DFT results

Q: What does r2SCAN meta-GGA give for ScMgIn (space group P63/mmc)?
A: The magnetic moment is 0.0 μB per atom.